Computed values

We ran DFT-r2SCAN on Ba2Cu2Se3 (space group P4212) and found that its total spin moment per formula unit is 0.00 μB.
When NaTaTe2 (space group P63/mmc) is calculated with r²SCAN+rVV10, the total spin moment per formula unit is 0.00 μB.
When Ge4Te3S (space group P2/c) is calculated with r²SCAN+rVV10, the total spin moment per formula unit is 0.00 μB.
When SrZn2O3 (space group Cmc21) is calculated with DFT-PBEsol, the total spin moment per formula unit is 0.00 μB.
We ran DFT-r2SCAN on LaOsPtP2 (space group P4/nmm) and found that its total spin moment per formula unit is 0.00 μB.
We ran DFT-r2SCAN on TaMoCo4 (space group P-3m1) (remark: doubtful: two programs disagree under PBEsol) and found that its total spin moment per formula unit is 7.17 μB.
We ran r²SCAN+U on CaLu4CoO8 (space group Pmc21) (remark: the magnetic order is undecided) and found that its total spin moment per formula unit is 3.00 μB.
When Ca2CuIn (space group I4/mmm) is calculated with DFT-r2SCAN, the total spin moment per formula unit is 0.00 μB.
We ran HSEsol on Cu2Si2S5 (space group P1) and found that its total spin moment per formula unit is 0.00 μB.
When KGdCuI5 (space group C2/c) is calculated with r²SCAN+rVV10, the total spin moment per formula unit is 7.00 μB.
We ran DFT-r2SCAN on Na2CaC4 (space group P-4m2) and found that its total spin moment per formula unit is 0.00 μB.
When CaReF6 (space group R-3) is calculated with DFT-r2SCAN, the total spin moment per formula unit is 0.00 μB.